r²SCAN+rVV10 predicts that Rh₂Zr₄Te₁₃ [C2/m] has a total magnetic moment of 0.00 μB per formula unit.

r²SCANh predicts that AlTaO₃ [Cm] has a total magnetic moment of 0.00 μB per formula unit.

GGA-PBEsol gives Er₂TeS [R-3m] (remark: another spin order may be lower) a total magnetic moment of 4.56 μB per formula unit.

r²SCAN predicts that K3Pd8Hg [P63/mmc] has a total magnetic moment of 0.00 μB per formula unit.

HSE06+D3 gives Mo₇TeF₄₈ [Im-3m] a total magnetic moment of 0.00 μB per formula unit.

r²SCAN+U gives RhMo₃O₁₂ [P1] a total magnetic moment of 0.00 μB per formula unit.

r²SCAN+U predicts that MnZrO3 [Ibca] has a total magnetic moment of 0.00 μB per formula unit.

r²SCAN predicts that BaY(BO₃)₂ [C2/c] has a total magnetic moment of 1.0 μB per formula unit.

GGA-PBE gives berdesinskiite (TiV₂O₅) a total magnetic moment of 4.0 μB per formula unit.

r²SCAN predicts that YCoSi3 [Cmcm] has a total magnetic moment of 0.00 μB per formula unit.

r²SCAN predicts that MnCoPt₆ [C2/m] has a total magnetic moment of 8.18 μB per formula unit.

r²SCAN gives SrMo₈O₂₄ [Pm-3] a total magnetic moment of 0.00 μB per formula unit.